{"formula": "MgGeNP", "sg": "P3m1, no. 156", "xc": "DFT (PBEsol)", "static dielectric constant ε0": 11}
{"formula": "Mo₅Si₂N₈", "sg": "R3m, no. 160", "xc": "DFT (PBE)", "calculated energy gap [eV]": 0.0}
{"formula": "Fe₂ClF₅", "sg": "Imm2, no. 44", "xc": "r²SCAN+rVV10", "calculated direct gap Eg^dir [eV]": 2.27}
{"formula": "LiYCl₂", "sg": "P6₃/mmc, no. 194", "xc": "hybrid DFT (HSE06)", "calculated energy gap [eV]": 0.5}
{"formula": "Ga₄P₃As", "sg": "Cm, no. 8", "case": "uniaxial [010] strain of +1.5%", "xc": "DFT (PBEsol)", "calculated energy gap [eV]": 1.0, "measured": "GaP0.75As0.25 (alloy, F-43m): band gap = 2.12 eV (300 K, indirect, single-crystal epitaxial film, optical measurement)"}
{"formula": "GeSi₃", "sg": "P4̄m2, no. 115", "xc": "PET-OMAD-S (machine-learned potential)", "modulus of rigidity (Hill average) [GPa]": 47.98, "modulus of elasticity (Hill average) [GPa]": 120.5, "elastic constant C11 [GPa]": 154.5, "elastic constant C12 [GPa]": 33.88, "elastic constant C13 [GPa]": 59.10, "elastic constant C33 [GPa]": 128.1}
{"formula": "TlHf2Te6", "sg": "Amm2", "xc": "r²SCAN+rVV10", "calculated energy gap [eV]": 0.0}
{"formula": "marcasite ruthenium diphosphide", "xc": "PBEsol, Reuss's bound at 300 K", "Reuss lower bound on the bulk modulus at room temperature from GGA-PBEsol [GPa]": 199}
{"formula": "TiHfC₂", "sg": "I4₁/amd, no. 141", "xc": "PET-OMAD-S (machine-learned potential)", "elastic constant C44 [GPa]": 130.9, "Poisson's ratio νH in the Hill approximation": 0.242, "aggregate compressional wave velocity VP [km/s]": 7.051, "polycrystalline transverse sound velocity [km/s]": 4.115, "elastic-constant Debye temperature TD [K]": 608.3}
{"formula": "Li2CoO3", "sg": "Fddd", "xc": "a learned potential, quasi-harmonic to first order, on a structure that the potential relaxed and DFT didn't", "axial thermal expansivity (1/c)(dc/dT) at room temperature from an ML potential [ppm/K]": 13.1}
{"formula": "NaCrI₃", "sg": "Pnma, no. 62", "xc": "r²SCAN+rVV10", "atomic volume [A^3/atom]": 31}
{"formula": "LuGeF₇", "sg": "P2₁, no. 4", "xc": "r²SCAN, of the electrons alone, at long wavelengths", "refr. index": 1.492, "birefringence": 0.010}
{"formula": "YZn2", "sg": "Imma", "xc": "DFT (r2SCAN)", "calculated energy gap [eV]": 0.0}
{"formula": "manganic sulfate", "sg": "P1̄, no. 2", "xc": "DFT (r2SCAN)", "maximum local moment m_max [μ_B]": 3.31, "saturation magnetization [T]": 0.00, "lowest energy among non-FM spin configurations, referenced to FM [meV per magnetic atom]": -5}
{"formula": "KBaSb", "sg": "F-43m", "xc": "r²SCAN+rVV10", "crystallographic density Dx [g cm⁻³]": 3.60, "ΔE vs. competing phases [meV/atom]": 67, "E_coh [eV atom⁻¹]": 2.94}
{"formula": "LaZr₂W₃Os₃", "sg": "P3̄m1, no. 164", "xc": "DFT (r2SCAN)", "atomic volume [A^3/atom]": 18}
{"formula": "manganese(III) fluoride", "sg": "Cmcm, no. 63", "xc": "r²SCAN+U", "crystallographic density Dx [g cm⁻³]": 3.88, "ΔE vs. competing phases [meV/atom]": 90, "measured": "MnF3 (triclinic, distorted rhombohedral, P-1): density = 3.66 g/cm³ (powder, X-ray diffraction)"}
{"formula": "barium zinc orthosilicate", "sg": "I4̄, no. 82", "xc": "DFT (r2SCAN)", "atomic volume [A^3/atom]": 15}
{"formula": "CuInS₂ with Cd impurities at 10^18.6 cm⁻³, obtained under growth conditions of T = 550 °C, anion share 1 and Cu share 1", "xc": "VASP (PBEsol)", "log10 hole carrier concentration (cm-3)": 20.28, "log10(compensating charge concentration [cm^-3])": 16.5, "μ − μ_sat [eV]": -0.232}
{"formula": "InAl₂N₃", "sg": "P3m1, no. 156", "xc": "PBE+D3", "calculated lowest direct band-gap energy E_dir [eV]": 1.223}
{"formula": "NaMn₂AsTe", "sg": "P4mm, no. 99", "xc": "r²SCAN+rVV10", "crystallographic density Dx [g cm⁻³]": 4.29, "ΔE vs. competing phases [meV/atom]": 52, "E_coh [eV atom⁻¹]": 3.34}
{"formula": "HfZr₃Ni₄Sn₄", "sg": "P4̄3m, no. 215", "xc": "PET-OMAD-S (machine-learned potential)", "polycrystalline transverse sound velocity [km/s]": 2.845, "elastic-constant Debye temperature TD [K]": 355.9}
{"formula": "YGaN₂", "sg": "P4̄m2, no. 115", "xc": "PET-MAD-S 1.6 (machine-learned potential)", "lowest ω_opt(Γ) (< 0 if imaginary) [cm^-1]": 176.7}
{"formula": "Pd₂CdIn₂", "sg": "P3̄m1, no. 164", "xc": "DFT (PBEsol)", "crystallographic density Dx [g cm⁻³]": 9.49, "total density of states (TDOS) at EF [per eV per atom]": 0.37}